First-principles data

Task: estimate the r2SCAN result for scheelite SrWO4 [I41/a].
Answer: conventional cell volume 351.8 Å³ and number of formula units Z 4